DFT results

- Si3N4, S migration by the interstitial mechanism, β-phase, charge 0: RPA+ on HSE06's orbitals (remark: this method missed its lab check) E$_{mig}$ for diffusion along [0 0 1] 0.70 eV
- 4H-SiC (space group #186), Ge diffusing interstitially, charge state 0: DFT (r2SCAN) E$_{mig}$ within the (0 0 1) plane 1.94 eV, activation barrier for 3D migration (upper bound) 2.09 eV
- diamond-cubic Ge, Sb diffusing interstitially, charge state +1: hybrid DFT (HSE06) migration energy for three-dimensional diffusion 0.91 eV
- corundum Al$_{2}$O$_{3}$, vacancy-assisted diffusion of substitutional C on O sites, charge state 0: DFT (r2SCAN) (remark: this method missed its lab check) migration energy for three-dimensional diffusion 2.93 eV
- InGaAs2, Si migration by the interstitial mechanism, ordered zinc-blende, charge +2: hybrid DFT (HSE06) E$_{mig}$ (within the (0 0 1) plane) 0.89 eV
- rock-salt MgO, Li diffusing interstitially, charge state +1: RPA+ on HSE06's orbitals (remark: this method missed its lab check) migration energy for three-dimensional diffusion 1.45 eV
- MgAl$_{2}$O$_{4}$ spinel, migration of the Mg vacancy, ion charge: 2, path: the easiest: r2SCAN on a learned potential's paths migration energy barrier 0.67 eV
- zinc-blende CdTe, Br diffusing interstitially, charge state +1: RPA+ on r2SCAN's orbitals (remark: this method missed its lab check) migration energy for three-dimensional diffusion 0.53 eV
- B2 ZrRu (space group Pm-3m), Ru migration by the vacancy mechanism, path: the easiest: r2SCAN on a learned potential's paths migration energy barrier 4.35 eV
- bixbyite Y$_{2}$O$_{3}$, Cl diffusing interstitially, charge state +1: RPA+ on r2SCAN's orbitals (remark: this method missed its lab check) migration energy for three-dimensional diffusion 1.77 eV
- HfSiO4 (space group I41/amd), K migration by the interstitial mechanism, zircon-type, charge +1: DFT (r2SCAN) migration barrier height along [0 0 1] 0.05 eV, activation barrier for 3D migration (upper bound) 2.17 eV
- zinc-blende GaSb, Cr diffusing interstitially, charge state +1, unpaired electrons: 5: RPA+ on r2SCAN's orbitals migration energy for three-dimensional diffusion 0.35 eV
- zinc-blende BN (space group #216), vacancy-assisted diffusion of substitutional O on N sites, charge state +2: DFT (r2SCAN) (remark: The guest and the vacancy have formal charges of one sign, so they may repel, and be kept together only by the definition) migration barrier in all three dimensions 6.93 eV, energy of the highest-lying transition state in which the impurity atom moves 5.76 eV
- hexagonal Nb$_{5}$N$_{6}$ (niobium nitride) (space group #193), migration of the N vacancy, path: the easiest: r2SCAN on a learned potential's paths migration energy barrier 3.44 eV
- SnO, Na migration by the interstitial mechanism, tetragonal, charge +1: RPA+ on r2SCAN's orbitals (remark: this method missed its lab check) E$_{mig}$ (within the (0 0 1) plane) 0.55 eV
- rutile GeO$_{2}$ (space group #136), vacancy-assisted diffusion of substitutional Zr on Ge sites, charge state -4: hybrid DFT (HSE06) migration barrier height along [1 1 0] 3.21 eV, energy of the highest-lying transition state in which the impurity atom moves 3.09 eV
- zinc-blende GaAs (space group #216), Ge diffusing interstitially, charge state +2: hybrid DFT (HSE06) migration barrier in all three dimensions 1.46 eV
- polar orthorhombic HfO$_{2}$ (space group #29), H diffusing interstitially, charge state +1: hybrid DFT (HSE06) migration barrier height along [0 0 1] 0.83 eV
- bixbyite Sc$_{2}$O$_{3}$, migration of the Sc vacancy, charge state -3: hybrid DFT (HSE06) (remark: not checked against measurements) E$_{mig}$ for one 3.26 Å hop (second-shortest jump length) 2.66 eV
- diamond-cubic C (space group #227), W diffusing interstitially, charge state 0: DFT (r2SCAN) migration barrier in all three dimensions 4.09 eV
- tetragonal intermetallic Zr$_{2}$V$_{2}$Rh (space group #139), migration of the vanadium vacancy, path: the easiest: r2SCAN on a learned potential's paths migration energy barrier 0.58 eV
- orthorhombic Ta$_{3}$Se$_{2}$ (tantalum selenide) (space group #39), Se diffusing interstitially, ion charge: -2, path: the easiest: r2SCAN+rVV10 on a learned potential's paths migration energy barrier 1.82 eV
- monoclinic ZrO$_{2}$ (space group #14), vacancy-assisted diffusion of substitutional Si on Zr sites, charge state -4: hybrid DFT (HSE06) E$_{mig}$ within the (0 1 $\bar{1}$) plane 4.60 eV, energy of the highest-lying transition state in which the impurity atom moves 4.30 eV
- wurtzite ZnO, Ni diffusing interstitially, charge state +2, unpaired electrons: 2: hybrid DFT (HSE06) (remark: this method missed its lab check) E$_{mig}$ (within the (0 0 1) plane) 1.22 eV
- diamond-cubic Si (space group #227), vacancy-assisted diffusion of substitutional Ga on Si sites, charge state 0, unpaired electrons: 1: hybrid DFT (HSE06) migration barrier in all three dimensions 1.53 eV, energy of the highest-lying transition state in which the impurity atom moves 0.30 eV
- GaN, Si migration by the vacancy mechanism, wurtzite, on Ga's site, paired with a vacancy of Ga, charge -2: DFT (r2SCAN) (remark: this method missed its lab check) E$_{mig}$ (within the (0 0 1) plane) 3.48 eV
- zinc-blende ZnTe (space group #216), vacancy-assisted diffusion of substitutional Sc on Zn sites, charge state -1: hybrid DFT (HSE06) migration barrier in all three dimensions 1.35 eV, energy of the highest-lying transition state in which the impurity atom moves 0.86 eV
- triclinic ordered Hf$_{0.25}$Ti$_{0.75}$O$_{2}$ (space group #2), migration of the O vacancy, ion charge: -2, path: the easiest: HSE06 on a learned potential's paths migration energy barrier 0.68 eV
- fcc Rh (space group #225), vacancy-assisted diffusion of substitutional Zn on Rh sites: DFT (r2SCAN) migration barrier in all three dimensions 1.67 eV, energy of the highest-lying transition state in which the impurity atom moves 0.71 eV, E$_{a}$ for diffusion 3.48 eV, energy of vacancy formation 1.81 eV, E$_{bind}$ of the vacancy-impurity complex (attractive if > 0) 0.01 eV
- wurtzite BeO, F diffusing interstitially, charge state +1: RPA+ on HSE06's orbitals (remark: At the highest saddle the closed shell isn't the lowest electronic state; this method missed its lab check) migration energy for three-dimensional diffusion 2.61 eV
- bulk 2H-MoS$_{2}$, Zn diffusing interstitially, charge state +2: RPA+ on HSE06's orbitals (remark: The program warned of gap_may_close; this method missed its lab check) E$_{mig}$ (within the (0 0 1) plane) 0.51 eV
- hexagonal Sc$_{2}$AsSe (space group #194), Se diffusing interstitially, path: the easiest: r2SCAN on a learned potential's paths migration energy barrier 0.56 eV